Computed values

DFT (PBEsol) run on PtMoTiHf [P4mm] finished: bulk modulus = 193 GPa